DFT results

Y₂GeS (R3̄m, #166) by r²SCAN -> average volume per atom 24 Å^3/atom
La₃Ag₂Au (P4/mmm, #123) by r²SCAN -> resistivity × MFP, worst axis 14.7 ×10⁻¹⁶ Ω m²
Sr2HfO4 (Pbam) by r²SCAN -> lattice contribution to the thermal conductivity along a at room temperature (Boltzmann transport, r2SCAN functional) 5.22 W m-1 K-1, BTE-calculated b-direction phonon thermal conductivity κph at room temperature in r2SCAN 5.45 W m-1 K-1, lattice thermal conductivity along the c axis at room temperature (BTE, r2SCAN) 10.48 W m-1 K-1, mean free path above which phonons carry half of the heat at room temperature (Boltzmann transport, r²SCAN) 25.5 nm, direction-averaged phonon thermal conductivity of the isotopically pure crystal at room temperature from the Boltzmann transport equation with r2SCAN 7.07 W m-1 K-1, Γ_4ph/Γ_total of heat-carrying phonons at room temperature (r2SCAN, BTE) 6.5 %
Ba₄Bi₂O₉ (0 2 1̄) (P1̄, #2) by r²SCAN -> surface energy 0.6 J m⁻²
spinel MgSc₂Te₄ by r2SCAN+rVV10 -> mean Bader effective charge QB of Mg 1.61 e, mean Bader effective charge QB of Sc 1.72 e, mean Bader effective charge QB of Te -1.26 e
half-Heusler LiInSn (F-43m) by r²SCAN -> In 5s contribution to N(EF) in states per eV per In atom 0.014, In 5p contribution to N(EF) in states per eV per In atom 0.027, Sn 5s contribution to N(EF) in states per eV per Sn atom 0.013, Sn 5p contribution to N(EF) in states per eV per Sn atom 0.057
Bi₂Ge₃Te₆ (R3̄m, #166), holes by HSE06 + SOC -> thermopower at 900 K for a doping level of 1e+20 cm⁻³ 251 μV/K
ZrTi5C3 (C2/m) by r²SCAN -> plasma frequency ωp 3.02 eV, √⟨v_F²⟩ 2.85 ×10⁵ m/s, λ × ρ0 16.5 ×10⁻¹⁶ Ω m², lowest plasma frequency ωp 2.71 eV, ħω_p (max) 3.18 eV, resistivity–mean free path product along the best axis 14.9 ×10⁻¹⁶ Ω m²